NpPt in Cmcm, +3% biaxial strain in the (001) plane by r²SCAN => D(E) averaged from about 0.2 eV below to about 0.2 eV above E_F 0.887 states/eV per atom, Fermi-surface average of v_F 3.843 10⁵ m/s, spin polarization near the Fermi level 36.30 %, maximum local spin moment 3.684 Bohr magnetons, energy difference ΔE with respect to the unstrained lattice 10.59 meV/atom, half-trace of the in-plane stress tensor (compression negative) 2.518 GPa
Zr3AsSe3 in I4132 by r²SCAN => formation enthalpy -1.51 eV/atom
CaO6V2 in C2/m, Mo incorporated on the vanadium sublattice by r2SCAN with HSE06 band edges (remark: further charges may be stable) => E_ZPL (hole capture, initial charge 0) 3.32 eV, reorganization energy for hole capture by the q = 0 defect 0.48 eV, mean energy of the phonons coupled to hole capture by a centre of charge 0 92 meV, PL peak position for radiative hole capture by the 0 charge state 2.85 eV
Br7Nb3S in P3m1, H interstitial, growth conditions giving the lowest defect formation energy by r2SCAN+rVV10 with HSE06 band edges => formation energy (E_F = E_g/2) 1.44 eV
C19H17N3 in P-1 by r2SCAN+rVV10 => shortest C–H distance 1.08 Å, shortest C–N distance 1.30 Å, N–N nearest-neighbor distance 1.36 Å, C–C nearest-neighbor distance 1.38 Å
K3O9ScU2 in P-3m1 by r²SCAN => formation enthalpy -3.10 eV/atom
3R-WS2 in R3m by r2SCAN+rVV10 => splitting of the top two valence bands 2.29 eV
Pd5Pt in P-62m by HSE => D(E) averaged from about 0.2 eV below to about 0.2 eV above E_F 1.396 states/eV per atom